First-principles data

Compound & Space group & System & Theory & Result \\
\hline
MgS2O6F2 & P-3 & at 300 K & r2SCAN+rVV10 & isochoric heat capacity 2.05 MJ/(m³ K); cubic forces at classical thermal displacements percent of harmonic 13 \\
LiLaC₂O₆ & C2/c & temp. 300 K & r²SCAN & isochoric heat capacity 2.27 MJ/(m³ K) \\
Be₂KB₃O₇ & C2/c & temp. 600 K & r²SCAN & isochoric heat capacity 3.12 MJ/(m³ K) \\
LiNO₃ & R-3c & temp. 300 K & r²SCAN & isochoric heat capacity 2.77 MJ/(m³ K) \\
MgSe₂O₇ & P-1 & temp. 300 K & r²SCAN & isochoric heat capacity 1.97 MJ/(m³ K) \\
ZrSe2 & P63mc & at 300 K & r2SCAN+rVV10 & isochoric heat capacity 1.52 MJ/(m³ K) \\
alpha-EuB₂O₄ & - & temp. 300 K & r²SCAN & isochoric heat capacity 2.07 MJ/(m³ K) \\
ZnMg₈N₆ & P6₃/mcm & temp. 600 K & r²SCAN & isochoric heat capacity 3.09 MJ/(m³ K); cubic forces at classical thermal displacements percent of harmonic 22 \\